crystal, space group, theory, result
ZnGa4P4S, R3m, r2SCAN, "cell volume V (hexagonal axes, Z = 3) 604.9 Å³"
Cs2RhAsH6, P-3m1, r2SCAN, cell volume V 191.2 Å³; number of atoms in the cell 10
yttrium titanium copper oxide YTi4Cu3O12, Im-3, PBE, cell volume V (40 atoms) 417.2 Å³; volume per atom 10.43 Å³
Li3PO4, P-43m, r2SCAN, cell volume V 76.08 Å³; number of formula units Z 1; volume per atom 9.510 Å³
SrCuScS3, C2/m, r2SCAN, cell volume V (Z = 4) 489.4 Å³
CaMgMnCl6, P42nm, r2SCAN+U, cell volume V 437.6 Å³; number of formula units Z 2; volume per atom 24.31 Å³
MgZnSiO4, R-3, r2SCAN, "cell volume V (hexagonal axes, Z = 18) 1566 Å³; volume per atom 12.43 Å³"
Ga5In3N7As, P3m1, r2SCAN+rVV10, cell volume V 224.9 Å³; number of atoms in the cell 16; volume per atom 14.06 Å³